First-principles data

Calculations on rhombohedral BaNi<sub>2</sub>Si (space group R-3m) with DFT (PBEsol) yield a unit cell volume (hexagonal axes, Z = 3) of 229.4 Å³.
Calculations on tetragonal Ta<sub>5</sub>W<sub>4</sub>Zn (space group P4/mmm) with SevenNet-l3i5 (machine-learned potential) yield a unit cell volume (10 atoms) of 169.0 Å³.
With optB86b-vdW, we obtain for monoclinic Ag<sub>3</sub>O<sub>4</sub>V a unit cell volume of 460.2 Å³ and a number of atoms in the cell of 32.
With rev-vdW-DF2, we obtain for orthorhombic Bi<sub>2</sub>O<sub>2</sub>S (space group Pnnm) a cell volume of 178.9 Å³ and a number of formula units Z of 2.